With PBE0, we obtain for a Sn$_{Ga}$-Va$_{Ga}$ pair in β-gallium sesquioxide (remark: Sn_Ga–v_Ga(+2) can rearrange into a lower defect; the host may rearrange around Sn_Ga–v_Ga(+2); Sn_Ga–v_Ga can rearrange into a lower defect) a charge-state transition level (+2/0) referenced to the VBM of 1.67 eV.

Calculations on orthorhombic B4 Mn2 Ta1 in Immm with r²SCAN yield a single-axis rms displacement u$_{rms}$ (Ta, 0 K) of 0.024 Å, a single-axis rms displacement u$_{rms}$ (Mn, 0 K) of 0.036 Å and a single-axis rms displacement u$_{rms}$ (B, 0 K) of 0.052 Å.

Calculations on rhombohedral As2 Au3 Cs1 K1 Rb1 in R-3m (2/2 superlattice) with PET-OMAD-S+D3(BJ) (machine-learned potential) yield a cell volume per atom of 26.5 Å^3/atom.

With HSE06, we obtain for cubic Co1 Pt7 in Fm-3m (remark: doubtful; without LO-TO splitting) a maximum zone-center phonon frequency (no LO-TO splitting) of 206 cm⁻¹.